Simulation summary

crystal & space group & system & method & result \\
\hline
Mg2 Zn1 Zr2 & I4/mmm, #139 & - & WC & lowest optical phonon at the zone centre (negative if imaginary) 96.39 cm⁻¹ \\
F8 Ge1 Sr2 & C2/m, #12 & electrons & HSE06 + spin-orbit coupling & highest power factor over relaxation time (300 K) 3.4 ×10¹⁰ W/(m K² s); highest power factor over relaxation time (600 K) 9.4 ×10¹⁰ W/(m K² s); highest power factor over relaxation time (900 K) 17 ×10¹⁰ W/(m K² s) \\
Br2 Cl4 Po1 Rb2 & I4/m, #87 & - & r2SCAN+rVV10 & hole mass (in the ab plane) 3.2 m_e; hole mass (along c) 0.92 m_e \\
Sc2 Se1 & Cmcm, #63 & - & DFT (r2SCAN) & resistivity at 300 K (a) 64 μΩ cm; resistivity at 300 K (b) 36 μΩ cm; resistivity at 300 K (c) 150 μΩ cm \\